Calculated properties

crystal; space group; system; theory; remark; result
GaZr4C2; Cmcm; B_i; DFT-r2SCAN; -; "binding energy of one added B atom -1.14 eV; volume that one added B atom takes up 7.2 Å³; change of the cell's net moment with one B atom added 0.00 μB"
Al2Ta3N; P4132; B_i; DFT-r2SCAN; with one N atom pushed out of its site; "binding energy of one added B atom -1.93 eV; volume that one added B atom takes up 11.0 Å³"